PET-OMat-S (machine-learned potential) run on CaZnSSe (#115) finished: c44 = 4.39 GPa, Hill-averaged Poisson ratio = 0.413, polycrystalline longitudinal elastic wave velocity v_l = 4.165 km s⁻¹, polycrystalline shear wave velocity = 1.606 km s⁻¹, Debye temperature derived from elastic moduli = 180.1 K
r2SCAN+D3(BJ)-ATM+SOC run on tetragonal diplatinum silicide, +3.6% biaxial strain in the (100) plane finished: DOS near E_F (about ±0.2 eV) = 0.246 states/eV per atom, avg. Fermi velocity v_F = 10.59 10⁵ m/s, strain energy per atom = 25.76 meV per atom, ⟨σ_∥⟩ (tension positive) = 6.732 GPa
PET-OMAD-S (machine-learned potential) run on Zr3RuLi2 (#123) finished: mean atomic volume = 18 Å³/atom
r2SCAN meta-GGA run on Ca7Ni4Si13 (#83) finished: nickel electric field gradient (V_zz) = -3.53 ×10²¹ V/m², (V_xx − V_yy)/V_zz at the Ni site = 0.32, magnitude of the Ni quadrupole coupling constant = 13.8 MHz, highest zero-field quadrupole resonance frequency of the Ni nuclei = 7.03 MHz
r2SCAN meta-GGA run on Sc12RuAl3 (#123), 99Ru Mössbauer resonance finished: Ru Mössbauer isomer shift with respect to ruthenium metal = 0.03 mm/s, eQV_zz(Ru) = 0.62 mm/s, ruthenium electric field gradient (V_zz) = 7.95 ×10²¹ V/m², (V_xx − V_yy)/V_zz at the Ru site = 0.00
r2SCAN meta-GGA run on Y5ScIr6 (#65) finished: density of electronic states at ε_F = 0.30 per eV per atom
HSE06 hybrid DFT run on ordered CdSe0.4Te0.6 (#8), antimony substituting for selenium (SbSe), 1 in 6 finished: computed largest energy gap near the Fermi level = 0.996 eV, computed HOMO-LUMO energy gap ΔE_HL = 0.000 eV; vs experiment: undoped CdSe0.4Te0.6 (alloy): band gap 1.32 eV (minimum of gap versus composition)
r2SCAN meta-GGA run on NdIr4B4 (#86), 193Ir Mössbauer resonance finished: Ir Mössbauer isomer shift with respect to iridium metal = 0.08 mm/s